Simulation summary

r2SCAN predicts that DyBi$_{2}$O$_{4}$I in P4/mmm (calculated at 600 K) has a median group velocity of heat-carrying phonons along the direction of lowest thermal conductivity of 1.5 km/s and a median relaxation time τ of the heat carriers in the most thermally resistive direction of 19 ps.
r2SCAN predicts that Au$_{8}$Zn$_{2}$Al in C2/m has a L* of 87, a colour parameter a* of 0.00, a colour coordinate b* of 8 and a chroma in the CIE L*a*b* colour space of 8.
r2SCAN+rVV10 gives Cs$_{4}$Y$_{3}$ScSe$_{8}$ in R$\bar{3}$m a principal component of the electric field gradient at the yttrium site of 1.79 ×10²¹ V/m², a η of the EFG at Y of 0.24, a principal component of the electric field gradient at the scandium site of 0.33 ×10²¹ V/m², a η of the EFG at Sc of 0.00, an unsigned quadrupole coupling constant (QCC) of Sc of 1.73 MHz and a highest Sc NQR frequency of 0.372 MHz.
HSE06+D3(BJ) predicts that CTe$_{2}$ in Cmce (at a pressure of 6 GPa) has a lowest zone-center optical phonon frequency (negative if imaginary) of -209.7 1/cm.
r2SCAN predicts that TiVCr in I4mm has a principal component of the electric field gradient at the titanium site of -1.36 ×10²¹ V/m², a η of the EFG at Ti of 0.00, an unsigned quadrupole coupling constant (QCC) of Ti of 8.11 MHz, a highest Ti NQR frequency of 1.74 MHz, a principal component of the electric field gradient at the vanadium site of 1.29 ×10²¹ V/m² and a η of the EFG at V of 0.00.
HSE06 gives pyrochlore La$_{2}$Hf$_{2}$O$_{7}$ in Fd$\bar{3}$m a formation enthalpy of -3.69 eV/atom.
r2SCAN predicts that ordered TiIn$_{0.5}$Ga$_{0.5}$ in P4/mmm has an orbital-resolved DOS at E$_{F}$ for Ti 3d (eV⁻¹ per Ti atom) of 1.07, an orbital-resolved DOS at E$_{F}$ for In 5s (eV⁻¹ per In atom) of 0.007, an orbital-resolved DOS at E$_{F}$ for In 5p (eV⁻¹ per In atom) of 0.13, an orbital-resolved DOS at E$_{F}$ for Ga 4s (eV⁻¹ per Ga atom) of 0.009 and an orbital-resolved DOS at E$_{F}$ for Ga 4p (eV⁻¹ per Ga atom) of 0.14.
r2SCAN gives AsSb in C2/m an incompressibility of 34 GPa.
r2SCAN predicts that MgIrBr$_{6}$ in C2 has a R(58.4 nm) from TDDFT of 7.1 %, a R(30.4 nm) from TDDFT of 0.39 %, an attenuation length at a wavelength of 58.4 nm from time-dependent DFT of 14.1 nm and an attenuation length at a wavelength of 30.4 nm from time-dependent DFT of 75.2 nm.
r2SCAN+rVV10 gives amorphous silicon oxynitride (N/(N+O) = 0.64) (remark: a learned potential made the glass) an ion-clamped dielectric constant of 3.49 and a static dielectric constant of 7.31.
r2SCAN+rVV10 gives KCa$_{2}$PuBr$_{8}$ in P2/m a magnetization of 0.14 T.
r2SCAN+U+rVV10 gives NiSn$_{2}$O$_{5}$ in Pmn2$_{1}$ a net magnetic moment μ of 0.00 Bohr magnetons per atom.
LAK gives Cu2ZnSnSe4 in Pmn21 (remark: doubtful: it includes the strain energy of another functional's geometry) a formation enthalpy of -0.49 eV/atom. In experiments on Cu2ZnSnSe4 (I-4), the formation enthalpy is -391.91 kJ/mol (298 K, calorimetry from elements).
r2SCAN predicts that Hf2ON2 in P1 has a 5d orbital population per Hf atom (occupied states) of 1.9, a hafnium 5d band centre (filled states only, valence band top at zero) of -3.33 eV, a 2p orbital population per O atom (occupied states) of 5.0, an oxygen 2p band centre (filled states only, valence band top at zero) of -4.06 eV, a 2p orbital population per N atom (occupied states) of 4.2 and a nitrogen 2p band centre (filled states only, valence band top at zero) of -2.18 eV.
r2SCAN predicts that Pd2InO4 in I41/a has an interband ε$_{2}$ at 0.5 eV of 2.1, an interband ε$_{2}$ at 0.75 eV of 2.1, an interband ε$_{2}$ at 1 eV of 2.5, an interband ε$_{2}$ at 1.25 eV of 3.0, an interband ε$_{2}$ at 1.5 eV of 3.4 and an interband ε$_{2}$ at 2 eV of 2.9.
r2SCAN+rVV10 gives In2GaSnSe6 in C2/c a principal component of the electric field gradient at the indium site of -9.27 ×10²¹ V/m², a η of the EFG at In of 0.43, an unsigned quadrupole coupling constant (QCC) of In of 173 MHz, a highest In NQR frequency of 28.4 MHz, a principal component of the electric field gradient at the gallium site of 4.02 ×10²¹ V/m² and a η of the EFG at Ga of 0.98.